Calculated properties

We ran r²SCAN on the (110) surface of Zn2SnGeP4 in I-4 (ending in P over ZnGe, from the bulk band edges) and found that its surface ionization energy is 5.51 eV. We ran r²SCAN on the (10-10) surface of trigonal ordered AgIn0.5Ga0.5O2 in P-3m1 and found that its surface ionization energy is 5.62 eV.